Computed values

HfZrSbAs [P6_3mc, #186], recoil-free γ-ray resonance absorption by antimony-121; r²SCAN; chemical isomer shift of antimony with respect to InSb: 1.58 mm/s; e²qQ for Sb: 1.44 mm/s; Sb-site Vzz: -3.28 ×10²¹ V/m²; EFG asymmetry parameter η at the Sb site: 0.00
gupeiite (triiron silicide), manganese at the iron position (next to 4 Fe and 4 Si), 16.7% Mn substitution; HSE06 (remark: doubtful: the cells may differ in a second way, such as a distortion that only some of them made, so their differences needn't come from the stated change); near-Fermi-level density of states (DOS, window half-width ≈ 0.4 eV): 0.290 states/eV per atom; spin polarisation in the vicinity of the Fermi level: -19.85 %; net spin magnetization integrated over the cell: 17.54 μ_B
S (sulfur) [P3_221, #154], uniaxial strain ∥ [0001]: +1.5%; PET-OMat-S+D3(BJ) (machine-learned potential); lowest q = 0 optical phonon frequency ν_opt (minus sign if imaginary): 37.89 cm-1
NiFeCrO4 spinel [P4_122, #91]; r²SCAN+U; net magnetization: 0.00 μB per atom; vs expt.: NiFeCrO4 (spinel, Fd-3m): saturation moment per atom 0.057 μB (4 K)